Q: What does r²SCAN+rVV10 give for a trigonal tellurium(101̄0)/trigonal Hf₂N₂S(011̄1) junction?
A: The separation work is 0.480 J/m2, the minimum interfacial distance is 2.73 angstrom and the interface dipole is -0.492 eV.

Task: estimate the r²SCAN+rVV10 result for a monoclinic yttrium disilicate (110)/gallium selenide (0001) [P6₃/mmc] junction.
Answer: separation work 0.35 J/m2, minimum interfacial distance 2.93 angstrom and interface dipole 0.52 eV

Task: estimate the r²SCAN+rVV10 result for a rhombohedral bismuth telluride (0001)/fergusonite neodymium niobate (221̄) junction, fit 2.
Answer: separation work 0.392 J/m2, minimum interfacial distance 2.90 angstrom and interface dipole -0.243 eV

Task: estimate the r²SCAN+rVV10 result for a hexagonal zirconium diboride (112̄0)/titanium disilicide (010) [Cmcm] junction.
Answer: separation work 3.78 J/m2, minimum interfacial distance 2.15 angstrom and contact potential difference Φ(ZrB₂) − Φ(TiSi₂) 0.30 eV

Task: estimate the r²SCAN+rVV10 result for a cubic rubidium hexachlorostannate (110)/cubic zinc selenide (110) junction.
Answer: separation work 0.105 J/m2, minimum interfacial distance 2.68 angstrom and interface dipole -0.428 eV

Task: estimate the r²SCAN+rVV10 result for P-421c Pd4Se(110) on C2/m CoGe(001).
Answer: separation work 3.63 J/m2, minimum interfacial distance 2.35 angstrom and contact potential difference Φ(Pd₄Se) − Φ(CoGe) 0.91 eV

Task: estimate the r²SCAN+rVV10 result for P4/nmm SnO(001) on P21/m ZrS3(001).
Answer: separation work 0.26 J/m2, minimum interfacial distance 3.77 angstrom and interface dipole -0.60 eV

Task: estimate the r²SCAN+rVV10 result for a cubic hafnium nitride (100)/perovskite calcium stannate (001) junction (remark: this method failed a lab check: work of separation).
Answer: separation work 3.28 J/m2

Q: What does r²SCAN+rVV10 give for a hexagonal cobalt(101̄0)/cubic potassium magnesium fluoride (100) junction (remark: this method failed a lab check: work of separation)?
A: The separation work is 0.705 J/m2.

Task: estimate the r²SCAN+rVV10 result for a δ-NbN(100)/cubic gallium phosphide (110) junction (remark: this method failed a lab check: work of separation).
Answer: separation work 1.21 J/m2

Q: What does r²SCAN+rVV10 give for titanium nitride (001) deposited on tantalum disilicide (112̄1)?
A: The ideal work of separation (W_sep) is 2.06 J/m2, the min(W_sep, 2γ_metal) is 2.06 J/m2, the contact angle (CA) is 81 deg and the metal–substrate distance is 2.05 angstrom.

Task: estimate the r²SCAN+rVV10 result for Fd-3m ZnGa2O4(110) on P4mm BaTiO3(110), fit 2.
Answer: separation work 2.61 J/m2, minimum interfacial distance 1.91 angstrom and interface dipole 1.48 eV

Task: estimate the r²SCAN+rVV10 result for a cubic zirconium nitride (100)/tetragonal copper dialuminide (110) junction.
Answer: separation work 1.73 J/m2, minimum interfacial distance 1.98 angstrom and contact potential difference Φ(ZrN) − Φ(CuAl₂) -2.21 eV

Q: What does r²SCAN+rVV10 give for a tetragonal zinc silicon arsenide (110)/cubic aluminum phosphide (110) junction?
A: The separation work is 2.00 J/m2, the minimum distance across the interface is 2.29 angstrom and the interface dipole is 0.08 eV.

Q: What does r²SCAN+rVV10 give for a tetragonal ditantalum silicide (101)/monoclinic hafnium trisulfide (001) junction (remark: this method failed a lab check: work of separation)?
A: The separation work is 1.93 J/m2.

Q: What does r²SCAN+rVV10 give for a cubic strontium selenide (100)/delafossite cuprous chromite (112̄0) junction?
A: The separation work is 0.925 J/m2, the minimum interfacial distance is 2.56 angstrom and the interface dipole is -0.638 eV.

Task: estimate the r²SCAN+rVV10 result for a hexagonal tungsten mononitride (0001)/β-Zr₂N₂S(0001) junction (remark: this method failed a lab check: work of separation).
Answer: separation work 3.51 J/m2

Q: What does r²SCAN+rVV10 give for a hcp thallium(0001)/cubic titanium cobalt antimonide (100) junction (remark: this method failed a lab check: work of separation)?
A: The separation work is 1.64 J/m2.

Q: What does r²SCAN+rVV10 give for P63/mmc Ti2AlC(0001) on Pa-3 SrN2O6(111) (remark: this method failed a lab check: work of separation)?
A: The separation work is 8.07 J/m2.

Q: What does r²SCAN+rVV10 give for a tetragonal HgCdTe₂(100) [zincblende (110)]/rhombohedral Ba₃As₂O₈(011̄2) junction?
A: The separation work is 0.439 J/m2, the minimum interfacial distance is 2.22 angstrom and the interface dipole is 0.876 eV.

Task: estimate the r²SCAN+rVV10 result for a monoclinic molybdenum dioxide (010)/trigonal AgScSe₂(101̄2) junction (remark: this method failed a lab check: work of separation).
Answer: separation work 0.668 J/m2

Task: estimate the r²SCAN+rVV10 result for a L12 HfIr₃(100)/orthorhombic Ba₃P₄(010) junction (remark: this method failed a lab check: work of separation).
Answer: separation work 3.25 J/m2

Q: What does r²SCAN+rVV10 give for a monoclinic gallium oxide (100)/orthorhombic calcium scandate (100) junction?
A: The separation work is 1.27 J/m2, the minimum interfacial distance is 1.95 angstrom and the interface dipole is 1.52 eV.

Task: estimate the r²SCAN+rVV10 result for a hexagonal Ta₂AlC(0001)/trigonal tantalum hemicarbide (0001) junction.
Answer: separation work 6.95 J/m2, minimum interfacial distance 3.01 angstrom and contact potential difference Φ(Ta₂AlC) − Φ(Ta₂C) 0.06 eV